DFT results

Crystal; Symmetry; Case; Theory; Remark; Result
aluminium sulfide (Al2S3); Cm; -; r2SCAN+D3(BJ); -; Γ-point frequency of the computational cell's topmost phonon branch 549.7 cm⁻¹
K2NaBi; F-43m; -; GGA-PBEsol; -; ΔE_f -0.38 eV atom⁻¹
Cd3S3SeZn; R3m; -; GGA-PBEsol; -; ΔE_f -0.65 eV atom⁻¹
IrMn2Ru; P4/mmm; -; r²SCAN; -; volume 13.4 Å3/atom
amorphous Ge35As33Se32; -; -; r2SCAN with HSE06's shift; a learned potential made the glass; n (λ = 1550 nm) 3.751
AgCoRhF6; P312; -; r2SCAN+U; -; electron effective mass m* 3.70 m₀
Ga7S10; R32; at 600 K; r²SCAN; -; "phonon frequency below which 50% of the heat is carried for a grain size of 100 nm 37 cm⁻¹; phonon frequency below which 90% of the heat is carried for a grain size of 100 nm 77 cm⁻¹"
Ba2Ag2Au; C2/m; -; r²SCAN; -; "imaginary part of the interband dielectric function at 0.5 eV 52; imaginary part of the interband dielectric function at 0.75 eV 34; imaginary part of the interband dielectric function at 1 eV 25; imaginary part of the interband dielectric function at 1.25 eV 20; imaginary part of the interband dielectric function at 1.5 eV 16; imaginary part of the interband dielectric function at 2 eV 9.8"